DFT results

Calculations on BiSeCl (P6<sub>3</sub>mc) with rev-vdW-DF2 yield a volume per atom of 29.8 Å3/atom. With r2SCAN with spin–orbit coupling, we obtain for holes in Ba2GeTe2S2 (P21/m) (remark: The undoped crystal's own electrons and holes change the coefficient by 10 μV/K or more up to 10¹⁸ per cm³ at 900 K, and the second set's often at heavier doping and lower temperature too. Those values hang on the gap, and on giving electrons and holes the same relaxation time. r2SCAN usually makes a gap too narrow. HSE06 gives these bands a gap of 1.49 eV) an absolute Seebeck coefficient S(T = 600 K) at doping level N = 1e+18 cm⁻³ of 536 uV/K, an absolute Seebeck coefficient S(T = 600 K) at doping level N = 1e+19 cm⁻³ of 340 uV/K, an absolute Seebeck coefficient S(T = 600 K) at doping level N = 1e+20 cm⁻³ of 162 uV/K and an absolute Seebeck coefficient S(T = 600 K) at doping level N = 1e+21 cm⁻³ of 43 uV/K. Calculations on GaTlTe<sub>2</sub> (I4/mcm) (bands: hse06, direction: fastest, kelvin: 300, field: 20, length: 50, screening: 0.0275) with ensemble Monte Carlo (on r2SCAN's valleys corrected by HSE06, with an input set by hand) (remark: with an input chosen by hand, with couplings borrowed from higher states) yield a peak drift velocity v<sub>p</sub> of electrons of 0.32 10⁷ cm/s, a field required for 90% of maximum electron velocity of 39 kV/cm, a drop in electron drift velocity from its peak to its value at twice the peak field of 11 %, an electron drift velocity at 20 kV/cm of 0.174 10⁷ cm/s, an average electron energy at 20 kV/cm of 0.051 eV and an average electron velocity over the first 50 nm at 20 kV/cm of 0.16 10⁷ cm/s. With r2SCAN+U, we obtain for GaIn<sub>2</sub>CeBr<sub>6</sub> (P2<sub>1</sub>/c) a per-atom electron population of the occupied Ce(5d) states of 1.6, a per-atom electron population of the occupied Ce(4f) states of 1.2, an occupied Ce 4f band centre relative to the VBM of -0.12 eV, a per-atom electron population of the occupied In(5s) states of 1.9, an occupied In 5s band centre relative to the VBM of -2.41 eV and a per-atom electron population of the occupied In(5p) states of 0.8. With r2SCAN, we obtain for Ca4SeS3 (P2/c) (at 300 K) a frequency ω at which the normalized cumulative κ<sub>L</sub> of 100 nm grains reaches 50% of 94 cm-1 and a frequency ω at which the normalized cumulative κ<sub>L</sub> of 100 nm grains reaches 90% of 199 cm-1. Calculations on Bi<sub>2</sub>Sc<sub>5</sub>As (Pnma) with r2SCAN yield a volume per atom of 22.9 Å3/atom. Calculations on WGaCoO<sub>6</sub> (P4<sub>2</sub>nm) with r2SCAN+U yield a volume per atom of 10.0 Å3/atom. With r2SCAN+rVV10, we obtain for non-crystalline ITO (In:Sn = 52:48) (remark: a learned potential made the glass) a mass density (ρ) of 6.74 g/cm^3. Calculations on Al4N3P (Pm) (+1.5% biaxial strain in the (001) plane) with r2SCAN (remark: without LO-TO splitting) yield a highest phonon wavenumber at q = 0 (without LO–TO splitting) of 715 cm-1. With r2SCAN with spin–orbit coupling, we obtain for GaNbCo<sub>2</sub> (Fm-3m) a Co orbital moment for magnetization along the a axis of 0.032 μB and a Nb orbital moment for magnetization along the a axis of -0.005 μB. With r2SCAN, we obtain for Al<sub>3</sub>Pd<sub>2</sub>IrHf<sub>3</sub> (P-62m) a Bader partial charge averaged over Hf sites of 1.68 e, a Bader partial charge averaged over Ir sites of -4.05 e, a Bader partial charge averaged over Pd sites of -2.74 e and a Bader partial charge averaged over Al sites of 1.49 e. With r2SCAN, we obtain for SnGa<sub>2</sub>Ca<sub>8</sub> (C2/m) a C<sub>46</sub> of -1.1 GPa.